Calculated properties

According to r2SCAN meta-GGA, Pt5In3 (Cmmm, orthorhombic) has a 5d-projected electron count per Pt site in the occupied bands of 9.1, a centre of gravity of the occupied Pt 5d states with respect to the Fermi energy of -3.49 eV, a 5s-projected electron count per In site in the occupied bands of 1.1, a centre of gravity of the occupied In 5s states with respect to the Fermi energy of -7.08 eV, a 5p-projected electron count per In site in the occupied bands of 2.1 and a centre of gravity of the occupied In 5p states with respect to the Fermi energy of -4.89 eV.
At the r2SCAN meta-GGA level, ordered Zr0.5Ti0.5Fe2 (F-43m, cubic) shows a 4d-projected electron count per Zr site in the occupied bands of 3.2, a centre of gravity of the occupied Zr 4d states with respect to the Fermi energy of -2.48 eV, a 3d-projected electron count per Ti site in the occupied bands of 2.8, a centre of gravity of the occupied Ti 3d states with respect to the Fermi energy of -1.98 eV, a 3d-projected electron count per Fe site in the occupied bands of 6.8 and a centre of gravity of the occupied Fe 3d states with respect to the Fermi energy of -2.65 eV.